Q: What does revPBE+D3 give for copper antimonide (Cu2Sb) (P4/nmm, #129)?
A: The unit cell volume (6 atoms) is 91.68 Å³.

Task: estimate the DFT (r2SCAN) result for LiAu3Cd (C2/c).
Answer: unit cell volume 343.6 Å³, number of atoms in the cell 20 and volume per atom 17.18 Å³